Simulation summary

Fe3Co3Pt2 (space group Pmm2, no. 25), 1:1 superlattice by r²SCAN -> electronic DOS in a window of about ±0.4 eV centered on the Fermi energy 0.829 states/eV per atom, spin polarization near the Fermi level -68.51 %, largest on-site spin moment 2.938 μB
Y6C3Se2 (space group C2/m, no. 12), V_C[0] (site 2 of 2), 33 atoms/cell by HSE -> electronic DOS in a window of about ±0.4 eV centered on the Fermi energy 0.322 states/eV per atom
Ti3Co (space group Cmcm, no. 63), O_i[0], 24 atoms/cell by r²SCAN -> electronic DOS in a window of about ±0.4 eV centered on the Fermi energy 1.068 states/eV per atom
La4GePTe2 (space group Cmmm, no. 65) by r²SCAN+SOC -> electronic DOS in a window of about ±0.4 eV centered on the Fermi energy 0.332 states/eV per atom
WMo2CrC4 (space group Pmm2, no. 25) by r²SCAN -> electronic DOS in a window of about ±0.4 eV centered on the Fermi energy 0.233 states/eV per atom
LaNiGe3 (space group I4mm, no. 107) by HSE -> electronic DOS in a window of about ±0.4 eV centered on the Fermi energy 0.200 states/eV per atom
Cu4TeSe5 (space group Pmmn, no. 59), V_Se[0] (next to 4 Cu), 40 atoms/cell by LDA -> electronic DOS in a window of about ±0.4 eV centered on the Fermi energy 0.507 states/eV per atom
Zr2IrPtCu2Al2 (space group P-4m2, no. 115) by vdW-DF3-opt2 -> electronic DOS in a window of about ±0.4 eV centered on the Fermi energy 0.500 states/eV per atom
Zr3B4 (space group Immm, no. 71), V_Zr[0] (12-fold site), 35 atoms/cell by rev-vdW-DF2 -> electronic DOS in a window of about ±0.4 eV centered on the Fermi energy 0.507 states/eV per atom
Fe3NiB4 (space group Imm2, no. 44) by GGA-PBEsol -> electronic DOS in a window of about ±0.4 eV centered on the Fermi energy 0.586 states/eV per atom, spin polarization near the Fermi level -48.45 %, largest on-site spin moment 1.344 μB
VCo2Ga (space group Fm-3m), Al substituting for Co, 1 in 16 by r²SCAN -> electronic DOS in a window of about ±0.4 eV centered on the Fermi energy 0.352 states/eV per atom, spin polarization near the Fermi level 70.22 %, total spin magnetic moment of the cell 16 μB, largest on-site spin moment 1.216 μB
VB3 (space group C2/m, no. 12), Vac_V[0], 24 atoms/cell by HSE -> electronic DOS in a window of about ±0.4 eV centered on the Fermi energy 0.177 states/eV per atom
fcc Pt, Sb_Pt, 1 out of 27 by r²SCAN -> electronic DOS in a window of about ±0.4 eV centered on the Fermi energy 1.302 states/eV per atom
TiCu2Al (space group Fm-3m), Re substituting for Cu, 6.25% Re by r²SCAN -> electronic DOS in a window of about ±0.4 eV centered on the Fermi energy 0.398 states/eV per atom
Fe14CoGa (space group Cmmm, no. 65) by GGA-PBEsol -> electronic DOS in a window of about ±0.4 eV centered on the Fermi energy 0.890 states/eV per atom, spin polarization near the Fermi level 7.31 %, largest on-site spin moment 2.270 μB
D88 Zr5Si3, Cr_Zr (8-fold site), with 10% chromium by r²SCAN -> electronic DOS in a window of about ±0.4 eV centered on the Fermi energy 0.499 states/eV per atom